First-principles data

Within HSE06 with spin-orbit coupling, Nb3SBr7 [P3m1] is found to have a minimum direct gap minus fundamental gap from HSE06 with spin-orbit coupling of 0.00 eV and a SOC-induced band gap narrowing (HSE06) of 0.00 eV.
Within HSE06 with spin-orbit coupling, Hf1 O6 Si2 [P4₂/mnm] is found to have a minimum direct gap minus fundamental gap from HSE06 with spin-orbit coupling of 0.00 eV and a SOC-induced band gap narrowing (HSE06) of -0.01 eV.
Within HSE06 with spin-orbit coupling, Ge2SeS [P21/m] is found to have a minimum direct gap minus fundamental gap from HSE06 with spin-orbit coupling of 0.03 eV and a SOC-induced band gap narrowing (HSE06) of 0.01 eV.